First-principles data

[DFT (r2SCAN)] Y4Ga2O9 (space group P21/c): heat capacity at 50 K and constant volume = 44 J/(mol K), heat capacity at 100 K and constant volume = 126 J/(mol K), heat capacity at 200 K and constant volume = 238 J/(mol K), heat capacity at 298 K and constant volume = 294 J/(mol K), heat capacity at 600 K and constant volume = 350 J/(mol K), heat capacity at 1000 K and constant volume = 364 J/(mol K)
[r2SCAN+U] BiMnO3 (space group C2/c): heat capacity at 50 K and constant volume = 21.5 J/(mol K), heat capacity at 100 K and constant volume = 47.0 J/(mol K), heat capacity at 200 K and constant volume = 84.5 J/(mol K), heat capacity at 298 K and constant volume = 102.0 J/(mol K), heat capacity at 600 K and constant volume = 118.0 J/(mol K), heat capacity at 1000 K and constant volume = 122.5 J/(mol K)